Simulation summary

formula	symmetry	theory	remark	result	measured
tetragonal Nb3Mo2Pd	P4/mmm	r2SCAN	-	distance to the convex hull 66 meV per atom; E_coh 5.91 eV atom⁻¹; total density of states (TDOS) at E_F 0.89 per eV per atom; bare Sommerfeld coefficient 12.60 mJ/(mol K²); theoretical density 9.55 g cm⁻³	-
monoclinic Ca8CdTl2	C2/m	r2SCAN	-	distance to the convex hull 0.0 meV per atom; E_coh 2.32 eV atom⁻¹; total density of states (TDOS) at E_F 0.34 per eV per atom; bare Sommerfeld coefficient 8.8 mJ/(mol K²); theoretical density 3.79 g cm⁻³; spin-orbit-corrected formation energy per atom -0.356 eV atom⁻¹	-
monoclinic NiPdTe4	P2/m	r2SCAN+rVV10	-	distance to the convex hull 6 meV per atom; E_coh 3.52 eV atom⁻¹; total density of states (TDOS) at E_F 0.48 per eV per atom; bare Sommerfeld coefficient 6.72 mJ/(mol K²); theoretical density 7.94 g cm⁻³; spin-orbit-corrected formation energy per atom -0.287 eV atom⁻¹	-
TiSe2	P63/mmc	r2SCAN+rVV10	-	distance to the convex hull 66 meV per atom; E_coh 4.68 eV atom⁻¹; total density of states (TDOS) at E_F 0.29 per eV per atom; bare Sommerfeld coefficient 2.07 mJ/(mol K²); theoretical density 5.20 g cm⁻³	TiSe2 (P-3m1): cohesive energy = 4.49 eV per atom (heats of formation); TiSe2 (hexagonal, P-3m1): density = 5.26 g/cm³
triclinic Sr2Ca6Mn8O21	P1	r2SCAN+U	-	distance to the convex hull 101 meV per atom; total density of states (TDOS) at E_F 0.10 per eV per atom; bare Sommerfeld coefficient 8.5 mJ/(mol K²); theoretical density 4.47 g cm⁻³	-
FePt8Cu2	C2/m	r2SCAN	-	distance to the convex hull 35 meV per atom; E_coh 5.43 eV atom⁻¹; total density of states (TDOS) at E_F 0.78 per eV per atom; bare Sommerfeld coefficient 20.1 mJ/(mol K²); theoretical density 18.19 g cm⁻³; spin-orbit-corrected formation energy per atom -0.158 eV atom⁻¹	-
orthorhombic La3Pd2Ag3	Cmcm	r2SCAN	-	distance to the convex hull 31 meV per atom; E_coh 4.11 eV atom⁻¹; total density of states (TDOS) at E_F 0.55 per eV per atom; bare Sommerfeld coefficient 10.24 mJ/(mol K²); theoretical density 8.12 g cm⁻³	-
monoclinic Y3Cu4Ag2	C2/m	r2SCAN	-	distance to the convex hull 46 meV per atom; E_coh 3.96 eV atom⁻¹; total density of states (TDOS) at E_F 0.59 per eV per atom; bare Sommerfeld coefficient 12.42 mJ/(mol K²); theoretical density 7.00 g cm⁻³	-
cubic Sr2Ni6B	Fm-3m	r2SCAN	-	distance to the convex hull 297 meV per atom; E_coh 4.04 eV atom⁻¹; total density of states (TDOS) at E_F 0.37 per eV per atom; bare Sommerfeld coefficient 7.92 mJ/(mol K²); theoretical density 7.15 g cm⁻³	-
Ba3Pd2Ga3	Cmcm	r2SCAN	-	distance to the convex hull 67 meV per atom; E_coh 3.44 eV atom⁻¹; total density of states (TDOS) at E_F 0.68 per eV per atom; bare Sommerfeld coefficient 12.88 mJ/(mol K²); theoretical density 6.24 g cm⁻³	-
tetragonal Zr5Cr	P4/mmm	r2SCAN	-	distance to the convex hull 105 meV per atom; E_coh 5.22 eV atom⁻¹; total density of states (TDOS) at E_F 1.18 per eV per atom; bare Sommerfeld coefficient 16.62 mJ/(mol K²); theoretical density 6.36 g cm⁻³	-
orthorhombic Ba3Ge2Bi2	Immm	r2SCAN+rVV10	-	distance to the convex hull 138 meV per atom; E_coh 3.61 eV atom⁻¹; total density of states (TDOS) at E_F 0.42 per eV per atom; bare Sommerfeld coefficient 7.00 mJ/(mol K²); theoretical density 6.31 g cm⁻³; spin-orbit-corrected formation energy per atom -0.768 eV atom⁻¹	-
rhombohedral V3Ru4Si	R-3m	r2SCAN	-	distance to the convex hull 0.0 meV per atom; E_coh 5.97 eV atom⁻¹; total density of states (TDOS) at E_F 0.67 per eV per atom; bare Sommerfeld coefficient 12.72 mJ/(mol K²); theoretical density 9.29 g cm⁻³	-
La2CoRu2	Immm	r2SCAN	-	distance to the convex hull 86 meV per atom; E_coh 5.14 eV atom⁻¹; total density of states (TDOS) at E_F 0.75 per eV per atom; bare Sommerfeld coefficient 8.90 mJ/(mol K²); theoretical density 8.50 g cm⁻³	-
monoclinic Ti2V4Si3C3	C2/c	r2SCAN	-	distance to the convex hull 56 meV per atom; E_coh 6.10 eV atom⁻¹; total density of states (TDOS) at E_F 0.53 per eV per atom; bare Sommerfeld coefficient 14.9 mJ/(mol K²); theoretical density 4.99 g cm⁻³	-
monoclinic Hf3Au4Al2	C2/m	r2SCAN	-	distance to the convex hull 53 meV per atom; E_coh 5.00 eV atom⁻¹; total density of states (TDOS) at E_F 0.53 per eV per atom; bare Sommerfeld coefficient 11.25 mJ/(mol K²); theoretical density 14.17 g cm⁻³; spin-orbit-corrected formation energy per atom -0.600 eV atom⁻¹	-
tetragonal SrMg2Au2	I4/mmm	r2SCAN	-	distance to the convex hull 0.0 meV per atom; E_coh 3.08 eV atom⁻¹; total density of states (TDOS) at E_F 0.51 per eV per atom; bare Sommerfeld coefficient 6.05 mJ/(mol K²); theoretical density 7.45 g cm⁻³; spin-orbit-corrected formation energy per atom -0.681 eV atom⁻¹	-
orthorhombic Pd3Sb	Pmmn	r2SCAN	-	distance to the convex hull 40 meV per atom; E_coh 4.10 eV atom⁻¹; total density of states (TDOS) at E_F 0.51 per eV per atom; bare Sommerfeld coefficient 4.80 mJ/(mol K²); theoretical density 11.28 g cm⁻³; spin-orbit-corrected formation energy per atom -0.377 eV atom⁻¹	-
monoclinic K3EuP2S8	P2_1	r2SCAN+rVV10	-	distance to the convex hull 0.0 meV per atom; E_coh 3.81 eV atom⁻¹; total density of states (TDOS) at E_F 0.37 per eV per atom; bare Sommerfeld coefficient 12.2 mJ/(mol K²); theoretical density 2.76 g cm⁻³	-
tetragonal CaYGa2	P4/mmm	r2SCAN	-	distance to the convex hull 84 meV per atom; E_coh 3.54 eV atom⁻¹; total density of states (TDOS) at E_F 0.47 per eV per atom; bare Sommerfeld coefficient 4.48 mJ/(mol K²); theoretical density 4.75 g cm⁻³	-
BaAg2BiSb	P4/nmm	r2SCAN+rVV10	-	distance to the convex hull 0.0 meV per atom; E_coh 3.34 eV atom⁻¹; total density of states (TDOS) at E_F 0.29 per eV per atom; bare Sommerfeld coefficient 3.35 mJ/(mol K²); theoretical density 8.18 g cm⁻³; spin-orbit-corrected formation energy per atom -0.547 eV atom⁻¹	-
monoclinic Ho2Pt9Ge3	C2/c	r2SCAN	4f levels left out	distance to the convex hull 22 meV per atom; total density of states (TDOS) at E_F 0.32 per eV per atom; bare Sommerfeld coefficient 10.6 mJ/(mol K²); theoretical density 16.41 g cm⁻³; spin-orbit-corrected formation energy per atom -0.809 eV atom⁻¹	-
tetragonal La2MgCoZn	P4/mmm	r2SCAN	-	distance to the convex hull 146 meV per atom; E_coh 3.21 eV atom⁻¹; total density of states (TDOS) at E_F 0.84 per eV per atom; bare Sommerfeld coefficient 9.90 mJ/(mol K²); theoretical density 5.40 g cm⁻³	-
tetragonal Rb2TlCu2F7	I4/mmm	r2SCAN	-	distance to the convex hull 45 meV per atom; E_coh 3.71 eV atom⁻¹; total density of states (TDOS) at E_F 0.16 per eV per atom; bare Sommerfeld coefficient 4.4 mJ/(mol K²); theoretical density 5.70 g cm⁻³; spin-orbit-corrected formation energy per atom -2.236 eV atom⁻¹	-
orthorhombic MnSn2S4	Imma	r2SCAN	-	distance to the convex hull 112 meV per atom; E_coh 3.64 eV atom⁻¹; total density of states (TDOS) at E_F 0.35 per eV per atom; bare Sommerfeld coefficient 5.81 mJ/(mol K²); theoretical density 4.44 g cm⁻³; spin-orbit-corrected formation energy per atom -0.553 eV atom⁻¹	-
tetragonal NbPd4Al5	P4/mmm	r2SCAN	-	distance to the convex hull 55 meV per atom; E_coh 4.86 eV atom⁻¹; total density of states (TDOS) at E_F 0.33 per eV per atom; bare Sommerfeld coefficient 7.7 mJ/(mol K²); theoretical density 7.39 g cm⁻³	-
monoclinic HfTi2Ni3PdAs4	Pm	r2SCAN	-	distance to the convex hull 31 meV per atom; E_coh 4.87 eV atom⁻¹; total density of states (TDOS) at E_F 0.21 per eV per atom; bare Sommerfeld coefficient 5.4 mJ/(mol K²); theoretical density 8.35 g cm⁻³; spin-orbit-corrected formation energy per atom -0.753 eV atom⁻¹	-
rhombohedral Ba2Mg7	R-3m	r2SCAN	-	distance to the convex hull 17 meV per atom; E_coh 1.85 eV atom⁻¹; total density of states (TDOS) at E_F 0.68 per eV per atom; bare Sommerfeld coefficient 14.49 mJ/(mol K²); theoretical density 2.65 g cm⁻³	-
monoclinic Cu2Au3Al2	C2/m	r2SCAN	-	distance to the convex hull 81 meV per atom; E_coh 3.81 eV atom⁻¹; total density of states (TDOS) at E_F 0.27 per eV per atom; bare Sommerfeld coefficient 4.41 mJ/(mol K²); theoretical density 12.06 g cm⁻³; spin-orbit-corrected formation energy per atom -0.211 eV atom⁻¹	-
monoclinic MgInAl	C2/m	r2SCAN	-	distance to the convex hull 79 meV per atom; E_coh 2.58 eV atom⁻¹; total density of states (TDOS) at E_F 0.41 per eV per atom; bare Sommerfeld coefficient 2.91 mJ/(mol K²); theoretical density 4.33 g cm⁻³	-
Sr5Pd2Ag	I4/mcm	r2SCAN	-	distance to the convex hull 5 meV per atom; E_coh 2.92 eV atom⁻¹; total density of states (TDOS) at E_F 0.70 per eV per atom; bare Sommerfeld coefficient 13.28 mJ/(mol K²); theoretical density 4.76 g cm⁻³	-
monoclinic Cs2Ce2YS6	C2/m	r2SCAN+rVV10	-	distance to the convex hull 16 meV per atom; E_coh 5.13 eV atom⁻¹; total density of states (TDOS) at E_F 0.95 per eV per atom; bare Sommerfeld coefficient 24.6 mJ/(mol K²); theoretical density 3.87 g cm⁻³	-